amorphous Ge39Te61 / HSE06 (remark: a learned potential made the glass) / calculated gap without tail states: 1.184 eV
a-S0.425Te0.295Ge0.21Ga0.07 / r2SCAN+D3 (remark: a learned potential made the glass) / calculated gap without tail states: 1.447 eV